{"formula": "Zr₅BN₄ (101̄10)", "sg": "R3̄m, rhombohedral", "xc": "the study of adsorption in HSE06 (starting from r2SCAN's structures)", "H adsorption energy (HSE06) [eV]": -0.76}